Calculated properties

an optimally tuned hybrid (PBE-based, with a spin-orbit correction) predicts that Sr4Ti3O10 (space group I4/mmm) has a calculated lowest direct band gap minus fundamental band gap from the optimally tuned hybrid of 0.31 eV.

an optimally tuned hybrid (PBE-based, with a spin-orbit correction) gives Zr$_{3}$GeO$_{8}$ (space group I$\bar{4}$2m) a calculated lowest direct band gap minus fundamental band gap from the optimally tuned hybrid of 0.17 eV.